Simulation summary

At the HSE06 level, MgScZr (space group P4/nmm) shows a unit-cell volume of 141.3 Å³ and a number of atoms in the cell of 6.
At the r2SCAN level, Nb3In (space group Pm-3n) shows a unit-cell volume of 149.4 Å³ and a number of formula units Z of 2.
According to PET-OMAD-S (machine-learned potential), AuRu2Ti3 (space group P4/mmm) has a unit-cell volume of 90.00 Å³, a number of atoms in the cell of 6 and a volume per atom of 15.00 Å³.
According to r2SCAN+rVV10, Br4CuLiRb (space group P-1) has a unit-cell volume (14 atoms) of 404.9 Å³ and a volume per atom of 28.92 Å³.
According to r2SCAN+rVV10, As2KZn2 (space group P-3m1) has a unit-cell volume (Z = 1) of 115.0 Å³ and a volume per atom of 23.00 Å³.
At the PET-OMat-S (machine-learned potential) level, CGe2Sn3 (space group P3m1) shows a unit-cell volume (6 atoms) of 151.9 Å³ and a volume per atom of 25.32 Å³.
At the PBEsol level, SeSn2Te (space group R-3m) shows a unit-cell volume (hexagonal axes) of 342.3 Å³ and a number of formula units Z of 3.
At the HSE06 level, Cr3O28P8SbZn4 (space group P1) shows a unit-cell volume of 553.1 Å³, a number of atoms in the cell of 44 and a volume per atom of 12.57 Å³.
At the r2SCAN level, C3Sc2Zr4 (space group C2/m) shows a unit-cell volume (18 atoms) of 312.8 Å³.
According to r2SCAN, hexagonal PbPt has a unit-cell volume of 89.28 Å³ and a number of atoms in the cell of 4.
At the PBEsol level, FeMnPt2 (space group Pmmm) shows a unit-cell volume of 54.34 Å³, a number of formula units Z of 1 and a volume per atom of 13.59 Å³.
At the r2SCAN+D3(BJ) level, S4SeTi (space group P2/m) shows a unit-cell volume (6 atoms) of 121.3 Å³.
At the r2SCAN-L level, NZr6 (space group P-31m) shows a unit-cell volume of 144.8 Å³ and a number of formula units Z of 1.
At the r2SCAN+rVV10 level, BrClTe2Zr2 (space group Pmn21) shows a unit-cell volume of 658.6 Å³ and a number of atoms in the cell of 24.
According to PET-OMat-S (machine-learned potential), Cd2SSe (space group I-42d) has a unit-cell volume of 447.4 Å³, a number of atoms in the cell of 16 and a volume per atom of 27.96 Å³.
According to LDA, Cr3Ti (space group Immm) has a unit-cell volume of 94.32 Å³ and a number of atoms in the cell of 8.